{"compound": "Ca2IrBiN", "space_group": "P4/mmm", "method": "DFT-r2SCAN", "bulk resistivity times mean free path along the axis where the product is largest [×10⁻¹⁶ Ω m²]": 27.7}
{"compound": "TiVNi", "space_group": "P4/nmm", "method": "DFT-r2SCAN", "bulk resistivity times mean free path along the axis where the product is largest [×10⁻¹⁶ Ω m²]": 16.7}
{"compound": "Y5ZrIr6", "space_group": "Cmmm", "method": "DFT-r2SCAN", "bulk resistivity times mean free path along the axis where the product is largest [×10⁻¹⁶ Ω m²]": 27.4}
{"compound": "GaAl14Si", "space_group": "Amm2", "method": "DFT-r2SCAN", "bulk resistivity times mean free path along the axis where the product is largest [×10⁻¹⁶ Ω m²]": 7.45}
{"compound": "Ni15IrZn4", "space_group": "P4/mmm", "method": "DFT-r2SCAN", "bulk resistivity times mean free path along the axis where the product is largest [×10⁻¹⁶ Ω m²]": 22.0, "spin polarization P of the electric current [%]": 30}
{"compound": "Y2RuIr3P4", "space_group": "P-4m2", "method": "DFT-r2SCAN", "bulk resistivity times mean free path along the axis where the product is largest [×10⁻¹⁶ Ω m²]": 42.7}
{"compound": "TaWAl2", "space_group": "Pm", "method": "DFT-r2SCAN", "bulk resistivity times mean free path along the axis where the product is largest [×10⁻¹⁶ Ω m²]": 16.4}
{"compound": "Dy2Al3Ge4", "space_group": "Cmce", "method": "DFT-r2SCAN", "bulk resistivity times mean free path along the axis where the product is largest [×10⁻¹⁶ Ω m²]": 73.9}
{"compound": "SrLaCo2Si2", "space_group": "P4mm", "method": "DFT-r2SCAN", "bulk resistivity times mean free path along the axis where the product is largest [×10⁻¹⁶ Ω m²]": 36.8}
{"compound": "LaZn11", "space_group": "I41/amd", "method": "DFT-r2SCAN", "bulk resistivity times mean free path along the axis where the product is largest [×10⁻¹⁶ Ω m²]": 25.5}
{"compound": "MgAg2Bi", "space_group": "P4/mmm", "method": "DFT-r2SCAN", "bulk resistivity times mean free path along the axis where the product is largest [×10⁻¹⁶ Ω m²]": 29.8}
{"compound": "HfTi2NiPd3As4", "space_group": "Pm", "method": "DFT-r2SCAN", "bulk resistivity times mean free path along the axis where the product is largest [×10⁻¹⁶ Ω m²]": 231}
{"compound": "Fe4Al2C", "space_group": "I41/amd", "method": "DFT-r2SCAN", "bulk resistivity times mean free path along the axis where the product is largest [×10⁻¹⁶ Ω m²]": 113, "spin polarization P of the electric current [%]": 66}
{"compound": "Zr6CrAl2", "space_group": "P-62m", "method": "DFT-r2SCAN", "bulk resistivity times mean free path along the axis where the product is largest [×10⁻¹⁶ Ω m²]": 45.4}
{"compound": "Y6GeTe2Se3", "space_group": "C2/m", "method": "r2SCAN+rVV10", "bulk resistivity times mean free path along the axis where the product is largest [×10⁻¹⁶ Ω m²]": 26.3}
{"compound": "Mn2CuSnGe", "space_group": "Pmma", "method": "DFT-r2SCAN", "bulk resistivity times mean free path along the axis where the product is largest [×10⁻¹⁶ Ω m²]": 42.9}
{"compound": "LaGe (lanthanum monogermanide)", "space_group": "Cmcm", "method": "DFT-r2SCAN", "bulk resistivity times mean free path along the axis where the product is largest [×10⁻¹⁶ Ω m²]": 49.8}
{"compound": "Cu5ZnGaAl2", "space_group": "Cmc21", "method": "DFT-r2SCAN", "bulk resistivity times mean free path along the axis where the product is largest [×10⁻¹⁶ Ω m²]": 17.6}
{"compound": "NaNi4S2", "space_group": "Cmmm", "method": "DFT-r2SCAN", "bulk resistivity times mean free path along the axis where the product is largest [×10⁻¹⁶ Ω m²]": 234}
{"compound": "Ba4Ca3", "space_group": "I4/mmm", "method": "DFT-r2SCAN", "bulk resistivity times mean free path along the axis where the product is largest [×10⁻¹⁶ Ω m²]": 66.1}
{"compound": "Y6Ni2Ga", "space_group": "Immm", "method": "DFT-r2SCAN", "bulk resistivity times mean free path along the axis where the product is largest [×10⁻¹⁶ Ω m²]": 39.3}
{"compound": "Ca2Mg3Zn", "space_group": "R-3m", "method": "DFT-r2SCAN", "bulk resistivity times mean free path along the axis where the product is largest [×10⁻¹⁶ Ω m²]": 13.2}
{"compound": "FeCo6Al5", "space_group": "Cmmm", "method": "DFT-r2SCAN", "bulk resistivity times mean free path along the axis where the product is largest [×10⁻¹⁶ Ω m²]": 70.5}
{"compound": "Y3ZnSi2", "space_group": "Pnma", "method": "DFT-r2SCAN", "bulk resistivity times mean free path along the axis where the product is largest [×10⁻¹⁶ Ω m²]": 81.7}
{"compound": "Ba4PtSn", "space_group": "C2/c", "method": "DFT-r2SCAN", "bulk resistivity times mean free path along the axis where the product is largest [×10⁻¹⁶ Ω m²]": 80.2, "spin polarization P of the electric current [%]": -17}
{"compound": "Al3C", "space_group": "R-3m", "method": "DFT-r2SCAN", "bulk resistivity times mean free path along the axis where the product is largest [×10⁻¹⁶ Ω m²]": 14.5}
{"compound": "Ti3MoIr", "space_group": "Cmcm", "method": "DFT-r2SCAN", "bulk resistivity times mean free path along the axis where the product is largest [×10⁻¹⁶ Ω m²]": 48.8}
{"compound": "Ba2SrSb2", "space_group": "P4/mbm", "method": "r2SCAN+rVV10", "bulk resistivity times mean free path along the axis where the product is largest [×10⁻¹⁶ Ω m²]": 929}
{"compound": "HfNbCAs", "space_group": "P63mc", "method": "DFT-r2SCAN", "bulk resistivity times mean free path along the axis where the product is largest [×10⁻¹⁶ Ω m²]": 50.2}
{"compound": "Pd4Au5In", "space_group": "P-1", "method": "DFT-r2SCAN", "bulk resistivity times mean free path along the axis where the product is largest [×10⁻¹⁶ Ω m²]": 15.6}
{"compound": "CeAgAs2", "space_group": "P4/nmm", "method": "DFT-r2SCAN", "bulk resistivity times mean free path along the axis where the product is largest [×10⁻¹⁶ Ω m²]": 263}
{"compound": "Y2Au5Ga3", "space_group": "Cmc21", "method": "DFT-r2SCAN", "bulk resistivity times mean free path along the axis where the product is largest [×10⁻¹⁶ Ω m²]": 41.5}